We ran r2SCAN+U on stoiberite (Cu<sub>5</sub>V<sub>2</sub>O<sub>10</sub>) and found that its MFP above which phonons contribute half of κ<sub>L</sub> at 300 K from the Boltzmann transport equation with r²SCAN+U is 5.0 nm and its relative weight of four-phonon processes in the scattering of heat-conducting phonons at 300 K (r2SCAN+U Boltzmann transport) is 24.1 %.